Computed values

BEEF-vdW gives substitutional Br on the Se site (Br_Se) (4-fold site) in Chevrel-phase LaMo6Se8 (1 in 16) a substitution energy E_sub of 0.19 eV.

r2SCAN meta-GGA predicts that VCr3As4 [P2/m] has a magnetic moment of 0.07 Bohr magnetons per atom.